First-principles data

Compound & Space group & System & Method & Remark & Result \\
\hline
hexagonal NbTiCN & P-6m2 & - & LAK & - & density of states within about 0.2 eV of the Fermi level 0.443 states/eV per atom \\
rhombohedral Ba4ZrO6 & R-3c & (10-11)-oriented surface, outermost layer O, subsurface Zr, from the bulk band edges & DFT-r2SCAN & - & surface ionization energy 5.14 eV \\
Ba2P7Br & P21/m & - & r2SCAN+rVV10 and r2SCAN & - & electron Frohlich coupling 1.74; electron polaron binding 30 meV; electron polaron mass 1.1 m_e; hole Frohlich coupling 2.05; hole polaron binding 36 meV; hole polaron mass 1.3 m_e \\
Cu2ZnSiS4 & Pmn21 & Cu on Zn's site & r2SCAN with HSE06 band edges & - & transition level above valence band (0/-1) 0.14 eV; transition level below conduction band (0/-1) 2.53 eV \\
orthorhombic CdCo(AsO4)(OH) & Pnma & - & r2SCAN+U & without LO-TO splitting & highest zone-center phonon 3417 cm⁻¹ \\
trigonal CsAgHfCl6 & P-31c & - & r2SCAN+rVV10 & - & hole mass (in the ab plane) 15 m_e \\
trigonal TiTa3Cr8 & P3m1 & - & DFT-r2SCAN & - & states at the Fermi level per eV per atom of its element (Ti 3d) 0.42; states at the Fermi level per eV per atom of its element (Ta 5d) 0.34; states at the Fermi level per eV per atom of its element (Cr 3d) 0.72 \\
Sn3As & Pmm2 & - & r2SCAN+rVV10 & - & states at the Fermi level per eV per atom of its element (Sn 5s) 0.066; states at the Fermi level per eV per atom of its element (Sn 5p) 0.32; states at the Fermi level per eV per atom of its element (As 4s) 0.024; states at the Fermi level per eV per atom of its element (As 4p) 0.34 \\
orthorhombic BaCu2Si & Cmcm & - & DFT-r2SCAN & - & nearest neighbours (Cu–Si) 2.35 Å; nearest neighbours (Ba–Si) 3.34 Å \\
rhombohedral TaNbMo3 & R3m & - & MACE-MPA-0 (machine-learned potential) & - & formation energy -0.14 eV per atom \\
RbHg2F8 & P-1 & - & DFT-r2SCAN & - & field gradient Vzz (Rb) -4.95 ×10²¹ V/m²; field gradient's asymmetry (Rb) 0.42; quadrupole coupling size (Rb) 16.0 MHz; highest NQR line (Rb) 8.22 MHz \\
orthorhombic Al2GeO4F2 & Pnma & Cr incorporated on the Al sublattice & r2SCAN with HSE06 band edges & further charges may be stable & zero phonon line (electron capture at charge +1) 4.83 eV; relaxation energy (electron capture at charge +1) 1.10 eV; mean phonon energy (electron capture at charge +1) 91 meV; lower bound on the Huang Rhys factor (electron capture at charge +1) 12.1; emission peak if radiative (electron capture at charge +1) 3.73 eV \\
pseudo-hollandite RbCr5Se8 & - & temperature: 300 K & DFT-r2SCAN & - & median speed (heat carriers along the best direction) 1.5 km/s; median lifetime (heat carriers along the best direction) 5.2 ps \\
tetragonal spinel cobalt manganite & - & temperature: 300 K & r2SCAN+U & - & frequency below which heat is carried in 100 nm grains (50%) 100 cm-1; frequency below which heat is carried in 100 nm grains (90%) 315 cm-1 \\
cubic BaBi3 & Pm-3m & (110)-oriented surface, outermost layer 2 Bi, subsurface BaBi & r2SCAN+rVV10 & - & work function 4.02 eV \\
cubic Si(100)/tetragonal BaMoO4(001) stack & - & - & r2SCAN+rVV10 with HSE06 band edges & - & valence offset (film less substrate) 4.25 eV; conduction offset (film less substrate) -0.156 eV \\